Calculations on Tl$_{2}$Pb$_{2}$Cu$_{2}$GeSiO$_{8}$ in No. 4 with r²SCAN+U yield a density of 6.87 g/cm^3 and a ΔE vs. competing phases of 47 meV per atom. With HSE, we obtain for Rb$_{4}$LiNp$_{3}$O$_{12}$ in No. 229 a computed E$_{gap}$ of 2.92 eV. Calculations on Sn$_{3}$GeSi$_{8}$ in No. 8 (uniaxial strain ∥ [001]: -1.5%) with r²SCAN yield a longest Sn bond length in the first coordination shell of 2.722 angstrom and an average strain perpendicular to the loading direction of 0.277 %. Calculations on cubic Ba$_{3}$SnO(110)/rhombohedral Ba$_{2}$BiSbO$_{6}$(10$\bar{1}$4) with r²SCAN+rVV10 yield a shortest interfacial contact distance of 2.44 angstrom and an interface dipole of -1.42 eV.